Simulation summary

compound & space group & system & method & remark & result \\
\hline
InGa3O6 & #8 & substitutional N impurity at the O site, 2a position (0.31, 0, 0.41), optimal growth conditions for forming this defect & r2SCAN with HSE06 band edges & The perfect crystal gains by a distortion that a defect or a carrier set off in another calculation, so it is probably unstable at 0 K, and these numbers are for the undistorted form & formation energy with Fermi level at valence band top (charge 0) 2.70 eV; formation energy with Fermi level at valence band top (charge -1) 3.90 eV \\
K8At5Br3 & R-3m & interstitial H, in the growth that favours it most & r2SCAN+rVV10 with HSE06 band edges & - & formation energy with Fermi level at valence band top (charge +1) 0.76 eV; formation energy with Fermi level at valence band top (charge 0) 2.71 eV; formation energy with Fermi level at valence band top (charge -1) 4.96 eV \\
Hg2GeO4 & Fddd & F on O's site, in equilibrium with the phases into which the crystal would decompose & r2SCAN+rVV10 with HSE06 band edges & - & formation energy with Fermi level at valence band top (charge +1) -0.94 eV; formation energy with Fermi level at valence band top (charge 0) 1.31 eV \\
Hf2ON2 & #1 & H interstitial, in the growth limit that most favours this defect & r2SCAN with HSE06 band edges & - & formation energy with Fermi level at valence band top (charge +1) -1.11 eV; formation energy with Fermi level at valence band top (charge -1) 3.36 eV \\
sodalite-type tetracalcium trialuminate & - & substitutional Si impurity at the Al site, in the growth limit that most favours this defect & r2SCAN with HSE06 band edges & - & formation energy with Fermi level at valence band top (charge +1) -3.85 eV; formation energy with Fermi level at valence band top (charge 0) 1.55 eV \\
calcium fluoride (CaF2) & #225 & F vacancy, in the growth limit that most favours this defect & r2SCAN with HSE06 band edges & - & formation energy with Fermi level at valence band top (charge +1) -6.76 eV; formation energy with Fermi level at valence band top (charge 0) 0.67 eV; formation energy with Fermi level at valence band top (charge -1) 9.22 eV \\
orthorhombic zirconium(IV) nitride & - & Zr self-interstitial, in equilibrium with the competing phases the host would decompose into & r2SCAN with HSE06 band edges & - & formation energy with Fermi level at valence band top (charge +2) 2.82 eV \\
alpha-lithium orthoborate & - & substitutional Be impurity at the B site, in the growth limit that most favours this defect & r2SCAN with HSE06 band edges & further charges may be stable & formation energy with Fermi level at valence band top (charge +1) 0.82 eV; formation energy with Fermi level at valence band top (charge 0) 0.77 eV; formation energy with Fermi level at valence band top (charge -1) 3.23 eV \\
BiIn2GaS6 & #11 & substitutional Mg impurity at the In site, 2e site at (0.24, 0.25, 0.78), most favorable growth conditions for the defect & r2SCAN+rVV10 with HSE06 band edges & further charges may be stable & formation energy with Fermi level at valence band top (charge 0) 1.18 eV; formation energy with Fermi level at valence band top (charge -1) 1.56 eV \\
Mg3WN4 & #31 & substitutional Co impurity at the Mg site, 4b position, fractional coordinates 0.25, 0.33, 0.5, optimal growth conditions for forming the defect & r2SCAN with HSE06 band edges & - & formation energy with Fermi level at valence band top (charge -3) 15.05 eV \\
CuZn2AlTe4 & #121 & substitutional Mg impurity at the Al site, in the growth limit that most favours this defect & r2SCAN+rVV10 with HSE06 band edges & - & formation energy with Fermi level at valence band top (charge 0) 0.94 eV; formation energy with Fermi level at valence band top (charge -1) 0.99 eV \\
molybdenum ditelluride (MoTe2) & #187 & substitutional Nb impurity at the Mo site, 2h site at (1/3, 2/3, 0.32), under growth conditions most favorable to the defect & r2SCAN+rVV10 with HSE06 band edges & - & formation energy with Fermi level at valence band top (charge +1) 0.48 eV; formation energy with Fermi level at valence band top (charge 0) 0.29 eV; formation energy with Fermi level at valence band top (charge -1) 0.61 eV \\
spinel Y2ZnSe4 & - & Y self-interstitial, in the growth limit that most favours this defect & r2SCAN+rVV10 with HSE06 band edges & further charges may be stable & formation energy with Fermi level at valence band top (charge +3) -2.55 eV; formation energy with Fermi level at valence band top (charge +2) -1.61 eV; formation energy with Fermi level at valence band top (charge +1) -0.61 eV; formation energy with Fermi level at valence band top (charge 0) 0.43 eV \\
Li6NBr3 & Ibca & C on N's site, site 8a at 0 0 0, in the growth that favours it most & r2SCAN with HSE06 band edges & - & formation energy with Fermi level at valence band top (charge +1) 1.11 eV; formation energy with Fermi level at valence band top (charge 0) 2.34 eV; formation energy with Fermi level at valence band top (charge -1) 4.95 eV \\
CdZnSe2 & #156 & Cd vacancy, in the growth limit that most favours this defect & r2SCAN+rVV10 with HSE06 band edges & further charges may be stable & formation energy with Fermi level at valence band top (charge +2) 1.59 eV; formation energy with Fermi level at valence band top (charge 0) 1.92 eV; formation energy with Fermi level at valence band top (charge -1) 2.06 eV; formation energy with Fermi level at valence band top (charge -2) 3.00 eV \\
Sc6TeO12 & #148 & substitutional N impurity at the O site, 18f site at (0.03, 0.19, 0.88), most favorable growth conditions for the defect & r2SCAN with HSE06 band edges & further charges may be stable & formation energy with Fermi level at valence band top (charge +2) 0.53 eV; formation energy with Fermi level at valence band top (charge +1) 2.45 eV; formation energy with Fermi level at valence band top (charge 0) 4.18 eV; formation energy with Fermi level at valence band top (charge -1) 6.28 eV \\
Ag2SnTeS2 & Imm2 & Sr on Ag's site, in the growth that favours it most & r2SCAN+rVV10 with HSE06 band edges & - & formation energy with Fermi level at valence band top (charge +1) 0.29 eV; formation energy with Fermi level at valence band top (charge 0) 1.21 eV \\
magnesium orthosilicate (Mg2SiO4) & #36 & O self-interstitial, in the growth limit that most favours this defect & r2SCAN with HSE06 band edges & - & formation energy with Fermi level at valence band top (charge +2) 2.06 eV; formation energy with Fermi level at valence band top (charge +1) 3.55 eV; formation energy with Fermi level at valence band top (charge 0) 4.42 eV; formation energy with Fermi level at valence band top (charge -1) 6.85 eV; formation energy with Fermi level at valence band top (charge -2) 10.72 eV \\
barium zinc niobate (Ba3ZnNb2O9) & #164 & H interstitial, in the growth limit that most favours this defect & r2SCAN with HSE06 band edges & - & formation energy with Fermi level at valence band top (charge +1) -1.75 eV; formation energy with Fermi level at valence band top (charge 0) 2.13 eV; formation energy with Fermi level at valence band top (charge -1) 6.44 eV \\
SrLaAsSe & #160 & substitutional Zr impurity at the La site, in the growth limit that most favours this defect & r2SCAN+rVV10 with HSE06 band edges & - & formation energy with Fermi level at valence band top (charge +1) -0.21 eV; formation energy with Fermi level at valence band top (charge 0) 1.14 eV \\
sellaite (magnesium fluoride) & - & H interstitial, in the growth limit that most favours this defect & r2SCAN with HSE06 band edges & further charges may be stable & formation energy with Fermi level at valence band top (charge +1) -2.85 eV; formation energy with Fermi level at valence band top (charge 0) 3.84 eV; formation energy with Fermi level at valence band top (charge -1) 10.49 eV \\
inverse spinel magnesium gallate & #91 & Ga vacancy, 4b position, fractional coordinates 0.5, 0.24, 0, optimal growth conditions for forming the defect & r2SCAN with HSE06 band edges & - & formation energy with Fermi level at valence band top (charge +3) 4.64 eV; formation energy with Fermi level at valence band top (charge -2) 9.57 eV; formation energy with Fermi level at valence band top (charge -3) 12.81 eV \\
RbTmO2 & R-3m & O vacancy, in the growth that favours it most & r2SCAN with HSE06 band edges & further charges may be stable & formation energy with Fermi level at valence band top (charge +2) -3.83 eV; formation energy with Fermi level at valence band top (charge +1) -1.18 eV; formation energy with Fermi level at valence band top (charge 0) 3.04 eV \\
Cu2ZnSiSe2S2 & #5 & Cu vacancy, in the growth limit that most favours this defect & r2SCAN with HSE06 band edges & - & formation energy with Fermi level at valence band top (charge 0) 0.95 eV; formation energy with Fermi level at valence band top (charge -1) 1.06 eV \\
monoclinic cobalt diarsenide & - & substitutional Si impurity at the As site, 4e site at (0.16, 0.13, 0.83), most favorable growth conditions for the defect & r2SCAN with HSE06 band edges & - & formation energy with Fermi level at valence band top (charge 0) 1.22 eV; formation energy with Fermi level at valence band top (charge -1) 1.23 eV \\
KTaP2O6(P2O7) & P212121 & N on O's site, site 4a at 0.01 0.27 0.51, in the growth that favours it most & r2SCAN with HSE06 band edges & - & formation energy with Fermi level at valence band top (charge 0) 2.26 eV; formation energy with Fermi level at valence band top (charge -1) 4.43 eV \\
Hg2Ge2AsP3 & #5 & substitutional Al impurity at the Ge site, in the growth limit that most favours this defect & r2SCAN with HSE06 band edges & - & formation energy with Fermi level at valence band top (charge 0) 0.81 eV; formation energy with Fermi level at valence band top (charge -1) 0.81 eV \\
MgGa4O7 & C2/c & Mg vacancy, in the growth that favours it most & r2SCAN with HSE06 band edges & further charges may be stable & formation energy with Fermi level at valence band top (charge +4) 3.77 eV; formation energy with Fermi level at valence band top (charge +3) 3.09 eV; formation energy with Fermi level at valence band top (charge +2) 2.89 eV; formation energy with Fermi level at valence band top (charge +1) 4.18 eV; formation energy with Fermi level at valence band top (charge 0) 5.48 eV; formation energy with Fermi level at valence band top (charge -1) 6.93 eV \\
Zr2ON2 & #1 & Zr self-interstitial, in the growth limit that most favours this defect & r2SCAN with HSE06 band edges & further charges may be stable & formation energy with Fermi level at valence band top (charge +4) -1.07 eV; formation energy with Fermi level at valence band top (charge +2) 2.26 eV; formation energy with Fermi level at valence band top (charge +1) 4.45 eV; formation energy with Fermi level at valence band top (charge 0) 6.97 eV \\
Sr2YTaO6 & P21/c & Ti on Ta's site, in the growth that favours it most & r2SCAN with HSE06 band edges & further charges may be stable & formation energy with Fermi level at valence band top (charge +1) 0.57 eV; formation energy with Fermi level at valence band top (charge 0) 1.54 eV; formation energy with Fermi level at valence band top (charge -1) 2.79 eV; formation energy with Fermi level at valence band top (charge -2) 8.05 eV \\
SrHfSi3O9 & #188 & O vacancy, 6k position, fractional coordinates 0.42, 0.29, 0.25, growth optimized for forming this defect & r2SCAN with HSE06 band edges & further charges may be stable & formation energy with Fermi level at valence band top (charge +2) -4.01 eV; formation energy with Fermi level at valence band top (charge +1) -0.96 eV; formation energy with Fermi level at valence band top (charge 0) 1.18 eV \\
InAl3P4 & #215 & P on the In site, in the growth limit that most favours this defect & r2SCAN with HSE06 band edges & - & formation energy with Fermi level at valence band top (charge +2) -0.80 eV; formation energy with Fermi level at valence band top (charge +1) 0.41 eV; formation energy with Fermi level at valence band top (charge 0) 2.00 eV; formation energy with Fermi level at valence band top (charge -1) 4.16 eV; formation energy with Fermi level at valence band top (charge -2) 6.85 eV \\